We ran r2SCAN on the 193Ir Mössbauer spectrum of Sc-Mg-Ir-Cu compound Sc4MgIr2Cu (space group R-3m) and found that its isomer shift against Ir metal (Ir) is 1.91 mm/s.
When InNb6S8 (space group P-3) is calculated with r2SCAN, the volume is 18.4 Å³/atom.
When a CdSnAs2(110) [I-42d]/Sb2TeSe2(0001) [R3m] junction is calculated with r2SCAN+rVV10, the work of separation is 0.25 J/m² and the shortest distance across is 3.43 Å.
We ran r2SCAN on La2Pd2Sb (space group P4/mbm) and found that its unscreened plasma energy of free electrons is 3.15 eV, its least unscreened plasma energy over polarisations is 2.67 eV, its lowest plasmon is 11.59 eV, its sunlight absorbed by an opaque piece is 49 %, its daylight through a 10 nm film is 34 % and its width of hyperbolic range is 0.00 eV.
We ran r2SCAN on the (001) facet of yttrium rhodium oxide (YRh3O6) (space group Cmmm) (top layer Rh2O2, then YRhO4) and found that its work function is 4.13 eV.
We ran r2SCAN with spin–orbit coupling on holes in Ca-Au-Bi compound CaAuBi (space group F-43m) (remark: The undoped crystal's own electrons and holes change the coefficient by 10 μV/K or more up to 10²⁰ per cm³ at 300 K, up to 10²⁰ at 600 K and up to 10²⁰ at 900 K, and the second set's often at heavier doping and lower temperature too. Those values, of which some even have their sign reversed, hang on the overlap, and on giving electrons and holes the same relaxation time. r2SCAN can close a real gap. HSE06 gives these bands no gap) and found that its Seebeck coefficient at 300 K (doping 1e+18 per cm³) is -33 μV/K, its Seebeck coefficient at 300 K (doping 1e+19 per cm³) is -34 μV/K, its Seebeck coefficient at 300 K (doping 1e+20 per cm³) is -37 μV/K and its Seebeck coefficient at 300 K (doping 1e+21 per cm³) is 13 μV/K.
When AgSnO(PO4) (space group C2/c) is calculated with r2SCAN, the field gradient Vzz (Ag) is -11.0 ×10²¹ V/m², the field gradient's asymmetry (Ag) is 0.70, the field gradient Vzz (Sn) is -23.6 ×10²¹ V/m², the field gradient's asymmetry (Sn) is 0.42, the field gradient Vzz (P) is 0.66 ×10²¹ V/m² and the field gradient's asymmetry (P) is 0.89.
When the Ta-Ru compound TaRu3 (space group Pm-3m) is calculated with r2SCAN, the highest phonon energy is 26 meV.
We ran r2SCAN on the Ca-Au-Ga compound Ca2Au3Ga4 (space group Cmce) and found that its interband ε2 (3 eV) is 7.4 and its interband ε2 (5 eV) is 5.5.
When C8H5FeNO2S (space group P21/m) is calculated with r2SCAN+rVV10, the quadrupole coupling size (S) is 35.8 MHz and the highest NQR line (S) is 17.9 MHz.
When barium scandium indium telluride (Ba2ScInTe5) (space group Cmc21) is calculated with r2SCAN+rVV10, the distance to the next valence band is 0.01 eV.
We ran r2SCAN+rVV10 on C5H4N2O5Pb (space group P21/c) and found that its mean electron mass is 2.30 m_e.
When C6H8NNaO5 (space group Ima2) is calculated with r2SCAN+rVV10, the electron mass (along b) is 2.6 m_e, the electron mass (along c) is 4.3 m_e and the electron mass (along a) is 4.4 m_e.
We ran r2SCAN+U on calcium vanadium oxide (CaVO3) (space group C2/c) and found that its log moment slope with log volume is 0.57 and its hydrostatic bulk modulus is 182 GPa.
When the point defect V_O in lead fluoride sulfate (space group C2/c) (8f position, fractional coordinates -0.01, 0.26, 0.61, synthesis conditions most favouring the defect) is calculated with r2SCAN with HSE06 band edges (remark: further charges may be stable), the formation energy with Fermi level in mid gap is 0.74 eV.
We ran r2SCAN+rVV10 on LiYNpS4 (space group Imma) and found that its mean electron mass is 8.90 m_e.
We ran LDA on BeSe (space group P-3m1) and found that its energy relative to the zinc blende structure is 109.7 meV/atom.
When TiAuAg (space group I4mm) is calculated with HSE06, the volume is 17.0 Å³/atom.
When ordered KNa0.5Li0.5S (space group Ibam) is calculated with r2SCAN shifted to the HSE06 gap, the refractive index at 589 nm (along a) is 1.91, the refractive index at 589 nm (along b) is 1.93 and the refractive index at 589 nm (along c) is 1.91.
We ran r2SCAN+rVV10 shifted to the HSE06 gap on LiSrBi (space group Pnma) and found that its refractive index at long wavelengths is 3.15, its electronic permittivity is 9.94, its refractive index at 589 nm is 4.07, its birefringence at long wavelengths is 0.055, its birefringence at 589 nm is 0.291 and its onset of direct absorption at 1 per μm is 1.50 eV.
When antimony (space group Cmce) is calculated with r2SCAN+rVV10, the bulk modulus is 25 GPa. In the lab, Sb (trigonal, R-3m) shows a bulk modulus of 42 GPa.
When bismuth manganese ruthenium oxide (Bi2MnRuO8) (space group Cmmm) is calculated with r2SCAN+U, the sizes of spin moments (with spin-orbit coupling, Mn) is 3.57 μB and the sizes of spin moments (with spin-orbit coupling, Ru) is 1.10 μB.
We ran r2SCAN+SOC on zeta-Nb4C3 and found that its density of states within about 0.4 eV of the Fermi level is 0.318 states/eV per atom.
When the (101) facet of AgSrSF (space group P4/nmm) (top layer Sr, then AgF, from the bulk band edges) is calculated with HSE06, the surface electron affinity is 1.55 eV.
We ran r2SCAN with HSE06 band edges on the point defect V_Te in IrSbTe (space group P213) (Δμ at the growth limit of lowest defect ΔH_f) (remark: further charges may be stable) and found that its formation energy with Fermi level at valence band top (charge +2) is 2.22 eV, its formation energy with Fermi level at valence band top (charge +1) is 2.65 eV and its formation energy with Fermi level at valence band top (charge 0) is 3.20 eV.
When RuAl(110) on a LaOBr(001) substrate is calculated with r2SCAN+rVV10 (remark: this method failed a lab check: a work of adhesion's change between two substrates), the work of separation is 0.490 J/m², the work of adhesion (at most twice the metal's surface energy) is 0.493 J/m² and the contact angle is 145 degrees.
We ran r2SCAN on tetrapalladium sulfide (space group P-421c) and found that its mean on site force constant (Pd) is 109 N/m and its mean on site force constant (S) is 128 N/m.
We ran r2SCAN on Mg3Ru2PdSn3 (space group P-62m) and found that its states at the Fermi level per eV per atom of its element (Ru 4d) is 0.81, its states at the Fermi level per eV per atom of its element (Pd 4d) is 0.10, its states at the Fermi level per eV per atom of its element (Sn 5s) is 0.049 and its states at the Fermi level per eV per atom of its element (Sn 5p) is 0.43.
We ran r2SCAN+rVV10 with HSE06 band edges on a Cu2CdSiSe4(110) [Pmn21]/Ag3PS4(110) [Pmn21] stack and found that its valence offset (film less substrate) is 0.740 eV and its conduction offset (film less substrate) is 0.0176 eV.
When Li on Ca's site in breyite (CaSiO3) (space group P-1) (site 2i at 0.41 0.77 0.35) is calculated with r2SCAN with HSE06 band edges, the emission width at 300 K (electron capture at charge 0) is 0.79 eV.
When CrCo2ZnN (space group P4/mmm) is calculated with r2SCAN with spin–orbit coupling, the orbital moments (spins along c, N) is -0.003 μB, the orbital moments (spins along a, Co) is 0.044 μB and the orbital moments (spins along a, N) is 0.001 μB.
When C10H8CoN14 (space group C2/c) is calculated with r2SCAN+rVV10, the energy above hull is 269 meV/atom, the cohesive energy is 4.97 eV/atom and the density is 1.73 g/cm³.